Task: estimate the DFT (r2SCAN) result for Y2FePtC (P4/mmm).
Answer: interband ε2 (0.5 eV) 43, interband ε2 (0.75 eV) 22, interband ε2 (1 eV) 21, interband ε2 (1.25 eV) 17, interband ε2 (1.5 eV) 17 and interband ε2 (2 eV) 16

Task: estimate the DFT (r2SCAN) result for orthorhombic Y4CuGe8 (Pmm2).
Answer: interband ε2 (0.5 eV) 54, interband ε2 (0.75 eV) 34, interband ε2 (1 eV) 28, interband ε2 (1.25 eV) 28, interband ε2 (1.5 eV) 24 and interband ε2 (2 eV) 18

Q: What does DFT (r2SCAN) give for cubic MnFe3Co4 (Im-3m)?
A: The interband ε2 (3 eV) is 20 and the interband ε2 (5 eV) is 5.2.

Q: What does DFT (r2SCAN) give for orthorhombic ZnZr6N4 (Cmcm)?
A: The interband ε2 (0.5 eV) is 59, the interband ε2 (0.75 eV) is 39, the interband ε2 (1 eV) is 34, the interband ε2 (1.25 eV) is 32, the interband ε2 (1.5 eV) is 28 and the interband ε2 (2 eV) is 17.

Q: What does DFT (r2SCAN) give for orthorhombic Ba3Zn3Ga2 (Cmcm)?
A: The interband ε2 (0.5 eV) is 44, the interband ε2 (0.75 eV) is 29, the interband ε2 (1 eV) is 25, the interband ε2 (1.25 eV) is 21, the interband ε2 (1.5 eV) is 18 and the interband ε2 (2 eV) is 12.

Task: estimate the DFT (r2SCAN) result for monoclinic Mg2Au2Ga3 (C2/m).
Answer: interband ε2 (0.5 eV) 71, interband ε2 (0.75 eV) 55, interband ε2 (1 eV) 44, interband ε2 (1.25 eV) 38, interband ε2 (1.5 eV) 30 and interband ε2 (2 eV) 26

Task: estimate the DFT (r2SCAN) result for cubic Rh7Te (Fm-3m).
Answer: interband ε2 (0.5 eV) 103, interband ε2 (0.75 eV) 95, interband ε2 (1 eV) 66, interband ε2 (1.25 eV) 57, interband ε2 (1.5 eV) 55 and interband ε2 (2 eV) 35

Task: estimate the DFT (r2SCAN) result for monoclinic La2Co (C2/m).
Answer: interband ε2 (3 eV) 15 and interband ε2 (5 eV) 5.4

Task: estimate the DFT (r2SCAN) result for cubic HfIrPdZn (F-43m).
Answer: interband ε2 (3 eV) 12 and interband ε2 (5 eV) 11

Task: estimate the DFT (r2SCAN) result for orthorhombic ordered BaGa1.5Al2.5 (Ibam).
Answer: interband ε2 (3 eV) 18 and interband ε2 (5 eV) 4.6

Task: estimate the DFT (r2SCAN) result for cubic CaLaAgIn (F-43m).
Answer: interband ε2 (3 eV) 5.1 and interband ε2 (5 eV) 5.5

Q: What does DFT (r2SCAN) give for orthorhombic Mg6Ga5Sn (Immm)?
A: The interband ε2 (3 eV) is 14 and the interband ε2 (5 eV) is 2.1.